DFT results

TlCr3Se5 (#12)
functional: r²SCAN
mean-field ordering temperature: 303 K
θCW: 187 K
width of the magnon spectrum: 82 meV
spin-wave stiffness constant D: 65 meV Å²
exchange stiffness constant Aex: 0.39 pJ/m
observed: TlCr3Se5 (phase not stated): Curie-Weiss temperature = -156 K (powder, magnetic susceptibility)

C12H12N2Te2 (#2), at a pressure of 4 GPa
functional: r2SCAN+rVV10
computed Eg (direct): 1.253 eV